DFT results

crystal; space group; system; functional; calculated band gap [eV]; measured
Ca₂Ge₀.₅Si₀.₅O₄; Pnma, #62; disordered solid solution; HSE06; 5.6; -
Pb₃Sn₂SSe₄; R3m, #160; -4.5% biaxial strain in the (0001) plane, other dimensions held; r2SCAN; 0.0; -
RbCdSbI₆; P312, #149; -; r2SCAN+rVV10; 2.6; -
CaCuO2; Cmmm; -; HSE06; 0.0; CaCuO2 (P4/mmm): band gap 1.5 eV
CsHgVCl₆; C2, #5; -; HSE06; 3.0; -
NaMgScWO6; R3; -; r2SCAN; 3.8; -
BiInNbO₆; P4₂nm, #102; -; HSE06; 0.0; -
silver sulfite; P2₁/c, #14; -; r2SCAN; 2.5; optical gap 3.31 eV (powder, UV-vis diffuse reflectance)
K₂ZnSi₂O₆; C222₁, #20; -; HSE06; 5.9; -
ordered KSn₀.₅Ge₀.₅Br₃; R3, #146; -; HSE06; 2.2; -
PON; P1; -; HSE06; 6.7; -
ordered Mg₀.₅Hg₀.₅Te; P3m1, #156; -; HSE06; 1.0; -
Sr₂HgBi₂; Cmc2₁, #36; -; HSE06; 0.0; -
matlockite-type barium fluoroiodide; P4/nmm, #129; -; HSE06; 5.0; -
Ba₃Zr₂PbO₉; P-3m1, #164; -0.75% biaxial strain in the (0001) plane; B1WC; 4.4; -
carbon tetrabromide phase II; -; -; r2SCAN+D3(BJ); 3.2; -
TaW₃Se₇Te; P3m1, #156; -; MS1; 0.0; -
V5Pd; C2/m; -; HSE06; 0.0; -
KSnFI₂; P2₁/m, #11; +3% biaxial strain in the (001) plane; evGW@r2SCAN; 4.3; -
CsGdZnTe₂Se; Cmcm, #63; -; HSE06; 2.1; -
CsRbZnBr₄; P2₁/m, #11; -; HSE06; 5.0; -
SbI₃Br₂Cl₆; P-1, #2; -; HSE06; 2.1; -
Sr₂LuMn₂FeO₉; Pnma, #62; -; r2SCAN+U; 0.0; -
Fe₂Co₂Al; R-3m, #166; (10-11) surface, 9.9 Å film; TM; 0.0; -
ordered Cd₀.₈Zn₀.₂S₀.₈Te₀.₂; I-4m2, #119; -; r2SCAN+D3(BJ)-ATM; 0.9; -
KTi3N4; R-3m; -; r2SCAN; 0.0; -
CoCuAuNi₂; P4mm, #99; -1.6% biaxial strain in the (001) plane; PBEsol; 0.0; -
Li2O; Fm-3m; -; HSE06; 6.7; band gap 8.0 eV (single crystal)
CaOs₂Al₃; P4/mmm, #123; -; HISS; 0.0; -
Sr6Bi2O11; P1; -; HSE06; 3.1; -
La₅Ag₃; P4/mmm, #123; (110) surface, 8.0 Å film; HSE06; 0.0; -
NbCoNi₂Al₄; P4/mmm, #123; -; LDA; 0.0; -